First-principles data

r²SCAN gives Ti4Ru (space group R-3m) a bulk modulus of 148 GPa.

r2SCAN+rVV10 predicts that C20H22Cl2CuN2O2 (space group P-1) has a site moments (N) of 0.05 μB, a site moments (Cu) of 0.62 μB and a site moments (O) of 0.07 μB.

r²SCAN predicts that ScNi4Ga2 (space group Fmmm) has an interband ε2 (3 eV) of 14 and an interband ε2 (5 eV) of 7.4.

r²SCAN predicts that TiMo2Ga (space group Ama2) has a states at the Fermi level of 0.97 per eV per atom.

r²SCAN gives Nb2InB (space group R-3m) a formation energy of -0.4 eV/atom.

r2SCAN with HSE06 band edges predicts that the NiGa–AlGaAs2(001) interface (remark: this method failed a lab check: a barrier's change between two contacts on one III–V crystal; this method failed a lab check: a barrier's change between two nitrides or other such compounds on Si or Ge) has an electron barrier of 1.03 eV and a hole barrier of 0.71 eV.

r²SCAN predicts that the (111) surface of Ru2NbAl (space group Fm-3m) (Al-terminated, with Ru beneath) has a work function of 4.8 eV.

r²SCAN gives YNiZn4 (space group P-6m2) an interband ε2 (0.5 eV) of 133, an interband ε2 (0.75 eV) of 39, an interband ε2 (1 eV) of 21, an interband ε2 (1.25 eV) of 17, an interband ε2 (1.5 eV) of 12 and an interband ε2 (2 eV) of 13.

HSE06 with spin–orbit coupling predicts that holes in ordered ZnGe0.5Si0.5As2 (space group I-42m) has a highest power factor over relaxation time (with a coefficient of at least 100 microvolt per K, 300 K) of 7.2 ×10¹⁰ W/(m K² s) and a highest power factor over relaxation time (with a coefficient of at least 100 microvolt per K, 600 K) of 28 ×10¹⁰ W/(m K² s).

r2SCAN with spin–orbit coupling predicts that ordered Hg0.5Cd0.25Zn0.25S (space group I-42m) (remark: The undoped crystal's own electrons and holes change the coefficient by 10 μV/K or more up to 10¹⁸ per cm³ at 900 K, and the second set's often at heavier doping and lower temperature too. Those values hang on the gap, and on giving electrons and holes the same relaxation time. r2SCAN usually makes a gap too narrow. HSE06 gives these bands a gap of 1.38 eV) has a undoped Seebeck coefficient with scattering by density of states (600 K) of -599 μV/K and a undoped Seebeck coefficient with scattering by density of states (900 K) of -385 μV/K.

HSE predicts that a Te-vacancy complex in diamond cubic elemental silicon (space group Fd-3m) has a binding energy (positive if they attract) (Fermi level at the valence band's top) of 1.59 eV, a binding energy (positive if they attract) (Fermi level at mid-gap) of 2.46 eV and a binding energy (positive if they attract) (between neutral defects) of 3.06 eV.

r²SCAN gives Au5Zn4 (space group Immm) a permittivity at 633 nm (ε1) of -18 and a permittivity at 633 nm (ε2) of 9.7.

r2SCAN shifted to the HSE06 gap predicts that LuAg2ScO4 (space group P-3m1) has a refractive index at long wavelengths of 2.14, an electronic permittivity of 4.60, a refractive index at 589 nm of 2.22, a birefringence at long wavelengths of 0.077, a birefringence at 589 nm of 0.096 and a Abbe number of 22.

vdW-DF-cx gives SrHfNiAs2 (space group I-4m2) a lowest optical phonon at the zone centre (negative if imaginary) of 81.88 cm⁻¹.

r2SCAN+rVV10 predicts that Mg4SnO5 (space group I4/mmm) has a density of 4.47 g/cm³, an energy above competing phases of 52 meV/atom and a cohesive energy of 5.16 eV/atom.

r2SCAN with spin–orbit coupling predicts that electron carriers in BaCuSb (space group P6_3/mmc) (remark: The undoped crystal's own electrons and holes change the coefficient by 10 μV/K or more up to 10²⁰ per cm³ at 300 K, up to 10²⁰ at 600 K and up to 10²¹ at 900 K, and the second set's often at heavier doping and lower temperature too. Those values, of which some even have their sign reversed, hang on the overlap, and on giving electrons and holes the same relaxation time. r2SCAN can close a real gap. HSE06 gives these bands no gap) has a Seebeck coefficient at 900 K (doping 1e+18 per cm³) of 3 μV/K, a Seebeck coefficient at 900 K (doping 1e+19 per cm³) of 0 μV/K, a Seebeck coefficient at 900 K (doping 1e+20 per cm³) of -30 μV/K and a Seebeck coefficient at 900 K (doping 1e+21 per cm³) of -104 μV/K.